r²SCAN gives Y4Ir2Ga in R-3m a density of states at the Fermi energy including spin-orbit interaction of 0.53 per eV per atom.
r²SCAN predicts that hexagonal Zr₅Pb₃Sn in P6₃/mcm, hexagonal has a density of states at the Fermi energy including spin-orbit interaction of 0.50 per eV per atom.
r²SCAN gives PdCuAu6 in P4/mmm a density of states at the Fermi energy including spin-orbit interaction of 0.29 per eV per atom.
r²SCAN predicts that Y3Ir2Si3 in Cmcm has a density of states at the Fermi energy including spin-orbit interaction of 0.44 per eV per atom and a SOC-corrected cohesive energy of 5.94 eV per atom.
r²SCAN predicts that cubic FeRh₆Ir in Fm3̄m, cubic has a density of states at the Fermi energy including spin-orbit interaction of 0.86 per eV per atom and a SOC-corrected cohesive energy of 5.41 eV per atom.
r²SCAN predicts that Sc2Hf3Zn2 in R3m has a density of states at the Fermi energy including spin-orbit interaction of 0.48 per eV per atom and a SOC-corrected cohesive energy of 4.29 eV per atom.
r²SCAN gives tetragonal LaIrSn₃ in I4mm, tetragonal a density of states at the Fermi energy including spin-orbit interaction of 0.30 per eV per atom.
r²SCAN gives cubic CaPt₄Tl in F4̄3m, cubic a density of states at the Fermi energy including spin-orbit interaction of 0.32 per eV per atom.
r²SCAN gives monoclinic Au₇Zn₃ in C2/m, monoclinic a density of states at the Fermi energy including spin-orbit interaction of 0.29 per eV per atom.
r²SCAN predicts that tetragonal Mg₂ZrRh₄Sn in P4/mmm, tetragonal has a density of states at the Fermi energy including spin-orbit interaction of 0.26 per eV per atom.
r²SCAN predicts that cubic La₄IrGa₁₂ in Im3̄m, cubic has a density of states at the Fermi energy including spin-orbit interaction of 0.37 per eV per atom.
r2SCAN+rVV10 gives hexagonal Fr₃AuPo in P6₃/m, hexagonal a density of states at the Fermi energy including spin-orbit interaction of 0.14 per eV per atom.
r²SCAN gives Ca5MnPb3 in P63/mcm a density of states at the Fermi energy including spin-orbit interaction of 0.29 per eV per atom.
r²SCAN predicts that rhombohedral Hf₂V₃Mo in R3̄m, rhombohedral has a density of states at the Fermi energy including spin-orbit interaction of 1.28 per eV per atom.
r²SCAN gives tetragonal SrFeAuP in P4/nmm, tetragonal a density of states at the Fermi energy including spin-orbit interaction of 0.30 per eV per atom.
r2SCAN+rVV10 gives SnBi in I-4m2 a density of states at the Fermi energy including spin-orbit interaction of 0.48 per eV per atom.
r²SCAN predicts that Hf6C3ON2 in C2/m has a density of states at the Fermi energy including spin-orbit interaction of 0.22 per eV per atom and a SOC-corrected cohesive energy of 7.62 eV per atom.
r²SCAN gives tetragonal Ta₅Mn₄Rh in P4/mmm, tetragonal a density of states at the Fermi energy including spin-orbit interaction of 0.37 per eV per atom and a SOC-corrected cohesive energy of 5.75 eV per atom.
r²SCAN predicts that Ca4MgTa3N8 in R-3m has a density of states at the Fermi energy including spin-orbit interaction of 0.13 per eV per atom and a SOC-corrected cohesive energy of 5.85 eV per atom.
r2SCAN+rVV10 predicts that monoclinic TaWS₄ in Pm, monoclinic has a density of states at the Fermi energy including spin-orbit interaction of 0.34 per eV per atom and a SOC-corrected cohesive energy of 5.73 eV per atom.
r²SCAN gives hexagonal Sc₄CuC₂Bi in P6̄m2, hexagonal a density of states at the Fermi energy including spin-orbit interaction of 0.36 per eV per atom.
r²SCAN gives NiTe2Br in R-3m a density of states at the Fermi energy including spin-orbit interaction of 0.33 per eV per atom.
r²SCAN predicts that tetragonal Ca₅Ag₂Bi in I4/mcm, tetragonal has a density of states at the Fermi energy including spin-orbit interaction of 0.50 per eV per atom.
r²SCAN gives Y2Pt4InSi3 in P-4m2 a density of states at the Fermi energy including spin-orbit interaction of 0.49 per eV per atom.